NbRh₂Al₃ in P4/mmm, no. 123, substitutional Hg impurity at the Al site (8-fold site), 1 in 12 by PET-MAD-S 1.6 (machine-learned potential) -> energy of substitution 3.05 eV
Mg₂SnSiP₄ in I-4, no. 82 by r²SCAN -> B/G 2.10, longitudinal speed of sound 6.30 km/s, S-wave velocity VS 3.40 km/s, vm 3.79 km/s, Debye temperature TD 398 K, κL,min 0.90 W m-1 K-1